Simulation summary

MgZnTe2 (space group P3m1) | DFT (PBEsol) | conventional cell volume 122.5 Å³ | number of formula units Z 1